According to r2SCAN+U, Na3NiGa2O6 (sodium nickel gallium oxide) (space group C2/m, No. 12) has a unit-cell volume (24 atoms) of 241.7 Å³.